Crystal; Symmetry; System; Theory; RPBE ΔE_ads(*H) [eV]; RPBE ΔE_ads(*O) [eV]; DFT-RPBE ΔΔE_ads(H − O) [eV]
Au2Sn3; #194; (10-10)-oriented surface, slab: large; RPBE; 0.44; 0.98; -0.55
ordered NiIn0.2Al0.8; #123; (110)-oriented surface; RPBE; -0.24; -0.39; 0.14